Task: estimate the r2SCAN meta-GGA result for the Mn-Au compound MnAu₅ (P-62m, #189).
Answer: states at Fermi level with spin-orbit coupling 0.32 per eV per atom